Nb5Ge4 (Pnma)
functional: DFT (r2SCAN)
magnetization M: 0.00 μB per atom

NaYTe2 (R-3m)
functional: r2SCAN+rVV10
E_above_hull: 0.0 meV/atom
cohesive energy: 4.20 eV/atom
mass density: 4.89 g/cc
formation enthalpy with spin-orbit coupling: -1.569 eV/atom

Si2CGe (Pmm2), -0.75% axial strain in the [010] direction
functional: DFT (PBEsol)
calculated VBM–CBM gap: 0.00 eV

(001) AgCuCdGeSe4 surface (I-4), terminated by half a plane of AgCu over 2 Se, from the bulk band edges
functional: hybrid DFT (HSE06)
surface electron affinity (EA): 4.42 eV

NiGaSn (F-43m)
functional: hybrid DFT (HSE06)
remark: doubtful: it includes the strain energy of another functional's geometry
E_f: -0.30 eV/atom

KCuO2 (Cmcm), electrons
functional: HSE06 + SOC
thermopower at 300 K for a doping level of 1e+18 cm⁻³: -645 uV/K
thermopower at 300 K for a doping level of 1e+19 cm⁻³: -447 uV/K
thermopower at 300 K for a doping level of 1e+20 cm⁻³: -255 uV/K
thermopower at 300 K for a doping level of 1e+21 cm⁻³: -107 uV/K

Ge2As2Te5 (0001) [P-3m1]/As2Te3 (001) [C2/m]
functional: r2SCAN+rVV10
work of interfacial separation: 0.329 J/m²
shortest interatomic distance across the interface: 3.29 Å
potential step due to the interface dipole: -0.122 eV

NaBiO3 (0001) [R-3]/Sr3Ti2O7 (001) [I4/mmm] interface
functional: r2SCAN+rVV10 with HSE06 band edges
valence band step from Sr3Ti2O7 to NaBiO3: -2.48 eV
conduction band step from Sr3Ti2O7 to NaBiO3: -3.29 eV

Y10BC (P2/m), (1+1) SL
functional: r2SCAN-L
remark: doubtful: it includes the strain energy of another functional's geometry
E_f: -0.08 eV/atom

(100) SrPdSi3 surface (I4mm), terminated by SrPdSi3 over SrPdSi3
functional: DFT (r2SCAN)
E_surf: 0.87 J/m²

MgAuGe (F-43m)
functional: DFT (r2SCAN)
reflectance at 450 nm: 30 %
reflectance at 550 nm: 32 %
reflectance at 633 nm: 65 %
reflectance at 650 nm: 67 %

K3Ac2NpSe6 (C2/m)
functional: r2SCAN+rVV10
average Bader charge of K: 0.80 e
average Bader charge of Ac: 1.99 e
average Bader charge of Np: 1.82 e
average Bader charge of Se: -1.37 e